Simulation summary

B8P6SbAs (Amm2); GFN1-xTB (tight binding); unit-cell volume 403.7 Å³; number of atoms in the cell 32
CoGe2 (Cmce); MACE-MPA-0 (machine-learned potential); unit-cell volume (Z = 8) 350.3 Å³
double perovskite Ba2NaO6I; WC; cell volume (Z = 4) 588.0 Å³
Ca2AtBr3 (R-3m); r2SCAN+rVV10; volume of the unit cell (hexagonal axes, 36 atoms) 1283 Å³
Ag2Au2Mg3 (R-3m); DFT-PBEsol; cell volume V (hexagonal axes) 364.9 Å³; number of atoms in the cell 21
Mg4Se3Te (P3m1); DFT-PBE; unit cell volume (8 atoms) 229.0 Å³
ZnPdY2 (P4/mmm); DFT-PBEsol; unit cell volume 85.19 Å³; number of atoms in the cell 4; volume per atom 21.30 Å³
PtNi8Zr3 (R3m); DFT-r2SCAN; volume of the conventional unit cell (hexagonal axes) 476.6 Å³; number of formula units Z 3
Fe5Mn3 (Pmm2); DFT-PBEsol (remark: doubtful); cell volume (Z = 1) 80.16 Å³
Sc4CoZn3Ag8F28 (P-1); DFT-r2SCAN; conventional cell volume (44 atoms) 609.0 Å³
Hg2PdNi (P4/mmm); DFT-r2SCAN; cell volume (4 atoms) 66.29 Å³
tetragonal InTlSe2 (I4/mcm); PET-OMAD-S (machine-learned potential); cell volume V (Z = 4) 434.1 Å³
GaTi3Zr3Hf (P3m1); DFT-r2SCAN; cell volume V (Z = 2) 317.1 Å³
layered perovskite VSr2O4; MACE-MPA-0 (machine-learned potential); unit cell volume 192.4 Å³; number of atoms in the cell 14
PdNiSi (P-62m); PET-OMat-S (machine-learned potential); unit cell volume 114.6 Å³; number of formula units Z 3; volume per atom 12.73 Å³
InBSb2 (R3m); MACE-MPA-0 (machine-learned potential); unit cell volume (hexagonal axes, Z = 3) 314.4 Å³
TiP2O6F2 (P-3m1); r2SCAN+D3(BJ); unit cell volume (Z = 1) 139.0 Å³
Mg8FeIr7F48 (R-3); DFT-r2SCAN; unit cell volume (hexagonal axes, 192 atoms) 2394 Å³; volume per atom 12.47 Å³
CrRbGeSe3 (P2_1/m); r2SCAN+rVV10; volume of the unit cell 313.6 Å³; number of atoms in the cell 12
AuRh2Ca5 (I4/mcm); DFT-r2SCAN; unit cell volume 822.7 Å³; number of atoms in the cell 32; volume per atom 25.71 Å³
ScAcO3 (Pnma); DFT-r2SCAN; unit cell volume (20 atoms) 278.2 Å³
WSiC2 (P3m1); DFT-PBE; unit cell volume (8 atoms) 93.84 Å³; volume per atom 11.73 Å³
CaYbCN2Cl2 (Cm); DFT-r2SCAN; unit cell volume 254.0 Å³; number of formula units Z 2
GeSiC2 (R3m); PET-MAD-S 1.6 (machine-learned potential); volume of the conventional unit cell (hexagonal axes) 133.6 Å³; number of formula units Z 3
Cd2SSe (C2/m); PET-OMat-S (machine-learned potential); unit-cell volume 357.8 Å³; number of atoms in the cell 16
Na2In2GeSe6 (Cc); r2SCAN+D4; unit-cell volume 1263 Å³; number of atoms in the cell 44
Ru2Ni (C2/c); DFT-r2SCAN; unit-cell volume 150.5 Å³; number of atoms in the cell 12
CaZnGe (P-6m2); DFT-r2SCAN; unit cell volume (9 atoms) 195.9 Å³; volume per atom 21.77 Å³
AuKS5 (Ibam); DFT (LDA) (remark: doubtful: it relaxed to a cell whose proportions differ from the given one's by over 8%); conventional cell volume 1248 Å³; number of atoms in the cell 56
TlHg2Au3Pd (R-3m); DFT-PBE; cell volume V (hexagonal axes) 450.7 Å³; number of atoms in the cell 21; volume per atom 21.46 Å³
Bi2MnTe4 (R-3m); PBE+D3(BJ); conventional cell volume (hexagonal axes) 639.9 Å³; number of atoms in the cell 21; volume per atom 30.47 Å³
ZrMgO3 (P4mm); DFT (LDA) (remark: doubtful); unit-cell volume 67.47 Å³; number of atoms in the cell 5